DFT results

- monoclinic ErBiCl₆ in C2: r2SCAN+rVV10 unit-cell volume 479.7 Å³, number of atoms in the cell 16
- hexagonal WMnFe₄ in P6₃mc: SevenNet-0 (machine-learned potential) volume of the unit cell (Z = 2) 142.2 Å³
- Sn2SiSe3S in Cm: HSE06 cell volume V (14 atoms) 436.3 Å³
- Os2Ag3Al3 in P4/mmm: r²SCAN volume of the unit cell 120.7 Å³, number of atoms in the cell 8
- orthorhombic AuC₄N₃ in Ima2: rVV10 (remark: doubtful: it relaxed to a cell whose proportions differ from the given one's by over 8%) volume of the conventional unit cell (32 atoms) 486.4 Å³
- tetragonal Zr₂Al₆H in P4/mmm: r²SCAN conventional cell volume 138.8 Å³, number of formula units Z 1
- tetragonal CdMg₂S₃ in I4̄m2: PBEsol unit-cell volume (12 atoms) 279.0 Å³
- Pb2SnTiO6 in P4mm: PBEsol unit cell volume (10 atoms) 131.6 Å³, volume per atom 13.16 Å³
- tetragonal Zn₅Se₄Te in I4̄m2: PBEsol volume of the unit cell 469.3 Å³, number of atoms in the cell 20
- Sc2Al2Ge2C in I4/mmm: r²SCAN unit cell volume 225.7 Å³, number of formula units Z 2, volume per atom 16.12 Å³
- cubic TaMo in Pm3̄m: PBE volume of the conventional unit cell 33.80 Å³, number of atoms in the cell 2
- NaCl-type ytterbium(II) telluride: r2SCAN+rVV10 volume of the unit cell 241.4 Å³, number of atoms in the cell 8